First-principles data

With DFT (LDA), we obtain for a slab model of the (11-20) surface of C2 Ti1 V2 (approximately 7 Å thick, indexed in the ordered unit cell, with Zr on the outermost Ti sites) a calculated band gap of 0.0 eV.
With r2SCANh, we obtain for orthorhombic disilicon dinitride oxide (space group Cmc21, orthorhombic) a calculated band gap of 6.4 eV.
Calculations on CoFeF6 (space group P-1) with r2SCAN+U and HSE06 yield an electronic permittivity of 2.78, an ionic permittivity of 5.86, a refractive index of 1.67, a birefringence of 0.042, a reflectance below the gap of 0.063 and an electronic polarisability of 8.80 Å³ per formula unit.
With DFT-r2SCAN, we obtain for monoclinic Hg1 Pb2 Sn3 Te6 (space group C2/m, monoclinic) a density of states within about 0.4 eV of the Fermi level of 0.290 states/eV per atom.
Calculations on triclinic O32 V25 (space group P1, triclinic) with r2SCAN+U yield a density of 4.98 g/cm³ and an energy above competing phases of 11 meV/atom.
With DFT-r2SCAN, we obtain for rhombohedral Ce3 Na4 S8 Tl1 (space group R-3m, rhombohedral) a volume of 24 Å³/atom.
With DFT-r2SCAN, we obtain for triclinic N2 O1 Zr2 (space group P1, triclinic) a r2SCAN gap without the coupling of 2.22 eV.
Calculations on monoclinic Se5 Y2 Zn2 (space group C2/m, monoclinic) with r2SCAN+rVV10 yield a formation energy of -1.5 eV/atom.
Calculations on the (310) tetragonal Te4 Y5 Zn1 surface (space group I4/m, tetragonal) with DFT-r2SCAN yield a work function of 3.3 eV.
Calculations on PdPt3Te8 (space group C2/m) with r2SCAN+rVV10 yield a volume of 25 Å³/atom.
Calculations on monoclinic Pd1 Sc5 (space group C2/m, monoclinic) with DFT-PBEsol yield a shear modulus (Hill average) of 36.34 GPa, a Young's modulus (Hill average) of 92.06 GPa, a Poisson's ratio (Hill average) of 0.267, a longitudinal speed of sound in a polycrystal of 5.176 km/s, a transverse speed of sound in a polycrystal of 2.919 km/s and an elastic Debye temperature of 347.7 K.
Calculations on monoclinic As1 Bi1 Sn1 (space group C2/m, monoclinic) with r2SCAN+rVV10 yield an electrons per atom (filled shells, Sn 5s) of 1.5, a band centre from the Fermi level (filled shells, Sn 5s) of -6.86 eV, an electrons per atom (filled shells, Sn 5p) of 2.3, an electrons per atom (filled shells, Bi 6s) of 1.9, a band centre from the Fermi level (filled shells, Bi 6s) of -10.56 eV and an electrons per atom (filled shells, Bi 6p) of 2.9.